L12 LuPt3 (Pm-3m) | vdW-DF-cx | total spin moment: 0.00 μB/formula unit
NiAgCu3 (R3m) | vdW-DF-C09 | total spin moment: 0.06 μB/formula unit
NaLiZnS2 (P3m1) | r2SCAN+rVV10 | total spin moment: 0.00 μB/formula unit
TaCoAs (Pnma) | r2SCAN | total spin moment: 0.79 μB/formula unit
ZrMn6AlSn5 (P-6m2) | r2SCAN | total spin moment: 0.00 μB/formula unit
chalcopyrite silver gallium sulfide | HSE06+D3 | total spin moment: 0.00 μB/formula unit
In4SnS4 (Pa-3) | HSEsol | total spin moment: 0.00 μB/formula unit
CsMnV2O7 (P2/c) | PBE+U (remark: another spin order may be lower) | total spin moment: 4.00 μB/formula unit